1. Rh3Ge2 in P-3m1: DFT-r2SCAN reflection dip wavelength λ_dip 550 nm, reflectivity at the dip wavelength 45 %
2. cubic GaMnCrMo in F4̄3m, #216: DFT-r2SCAN reflection dip wavelength λ_dip 490 nm, reflectivity at the dip wavelength 49 %
3. tetragonal Pt₇TiGe₂ in I4/mmm, #139: DFT-r2SCAN reflection dip wavelength λ_dip 450 nm, reflectivity at the dip wavelength 56 %
4. monoclinic Y₆CSe₅ in C2/m, #12: DFT-r2SCAN reflection dip wavelength λ_dip 530 nm, reflectivity at the dip wavelength 13 %
5. orthorhombic Al₃PdSr in Pnma, #62: DFT-r2SCAN reflection dip wavelength λ_dip 490 nm, reflectivity at the dip wavelength 52 %
6. orthorhombic Sn₇Pd₂Ca₃ in Cmmm, #65: DFT-r2SCAN reflection dip wavelength λ_dip 480 nm, reflectivity at the dip wavelength 52 %
7. orthorhombic IrCa₂BaO₅ in Immm, #71: DFT-r2SCAN reflection dip wavelength λ_dip 560 nm, reflectivity at the dip wavelength 11 %
8. tetragonal Zn₄NiLa₅ in P4/mmm, #123: DFT-r2SCAN reflection dip wavelength λ_dip 620 nm, reflectivity at the dip wavelength 57 %
9. hexagonal TiLaSi₃ in P6₃/mmc, #194: DFT-r2SCAN reflection dip wavelength λ_dip 550 nm, reflectivity at the dip wavelength 45 %
10. tetragonal Bi₂NiLa in P4/nmm, #129: r²SCAN+rVV10 reflection dip wavelength λ_dip 460 nm, reflectivity at the dip wavelength 39 %
11. hexagonal Ag₂Mg₃Y₃ in P6̄2m, #189: DFT-r2SCAN reflection dip wavelength λ_dip 650 nm, reflectivity at the dip wavelength 59 %
12. rhombohedral La₈GeTe₄S₃ in R3̄m, #166: r²SCAN+rVV10 reflection dip wavelength λ_dip 610 nm, reflectivity at the dip wavelength 20 %
13. tetragonal Al₈PdHf₂ in P4/mmm, #123: DFT-r2SCAN reflection dip wavelength λ_dip 560 nm, reflectivity at the dip wavelength 51 %
14. rhombohedral PdIr₂RuLa₆ in R3, #146: DFT-r2SCAN reflection dip wavelength λ_dip 560 nm, reflectivity at the dip wavelength 48 %
15. rhombohedral Al₄PtThGe₂ in R3̄m, #166: DFT-r2SCAN reflection dip wavelength λ_dip 400 nm, reflectivity at the dip wavelength 43 %
16. cubic NiCaSr₃ in Pm3̄m, #221: DFT-r2SCAN reflection dip wavelength λ_dip 460 nm, reflectivity at the dip wavelength 45 %
17. CaCoP in P213: DFT-r2SCAN reflection dip wavelength λ_dip 610 nm, reflectivity at the dip wavelength 48 %
18. tetragonal Sn₄PdNi₃La₂ in P4̄m2, #115: DFT-r2SCAN reflection dip wavelength λ_dip 400 nm, reflectivity at the dip wavelength 36 %
19. orthorhombic Y₃SrSe₄ in Cmmm, #65: r²SCAN+rVV10 reflection dip wavelength λ_dip 460 nm, reflectivity at the dip wavelength 5 %
20. La2Ni3CuSb4 in P-4m2: DFT-r2SCAN reflection dip wavelength λ_dip 390 nm, reflectivity at the dip wavelength 42 %
21. orthorhombic RhCa₂P in Amm2, #38: DFT-r2SCAN reflection dip wavelength λ_dip 460 nm, reflectivity at the dip wavelength 39 %
22. Ba2RhCu2 in R-3m: r²SCAN+rVV10 reflection dip wavelength λ_dip 560 nm, reflectivity at the dip wavelength 41 %
23. tetragonal ordered Ca₂Mg₀.₅Zn₀.₅ in P4/mmm, #123: DFT-r2SCAN reflection dip wavelength λ_dip 460 nm, reflectivity at the dip wavelength 50 %
24. Mg3Ru in Pmmn: DFT-r2SCAN reflection dip wavelength λ_dip 440 nm, reflectivity at the dip wavelength 48 %
25. cubic ZnPdSc₂ in Fm3̄m, #225: DFT-r2SCAN reflection dip wavelength λ_dip 530 nm, reflectivity at the dip wavelength 27 %
26. orthorhombic Ni₃Ba₂Si₅ in Ibam, #72: DFT-r2SCAN reflection dip wavelength λ_dip 440 nm, reflectivity at the dip wavelength 39 %
27. NbCoRu in P63/mmc: DFT-r2SCAN reflection dip wavelength λ_dip 470 nm, reflectivity at the dip wavelength 57 %
28. monoclinic InPtGe in C2/m, #12: DFT-r2SCAN reflection dip wavelength λ_dip 480 nm, reflectivity at the dip wavelength 51 %
29. monoclinic La₆CSe₃S₂ in C2/m, #12: r²SCAN+rVV10 reflection dip wavelength λ_dip 550 nm, reflectivity at the dip wavelength 13 %
30. tetragonal Al₂GaZnBa in I4mm, #107: DFT-r2SCAN reflection dip wavelength λ_dip 460 nm, reflectivity at the dip wavelength 56 %
31. orthorhombic BaPF in Cmcm, #63: DFT-r2SCAN reflection dip wavelength λ_dip 480 nm, reflectivity at the dip wavelength 10 %
32. SrAu2In in R-3m: DFT-r2SCAN reflection dip wavelength λ_dip 440 nm, reflectivity at the dip wavelength 31 %